Within r2SCAN meta-GGA, Zn$_2$PdLa$_2$ in C2/m, No. 12 is found to have a mean Bader charge on lanthanum atoms of 1.24 e, a mean Bader charge on palladium atoms of -1.19 e and a mean Bader charge on zinc atoms of -0.65 e.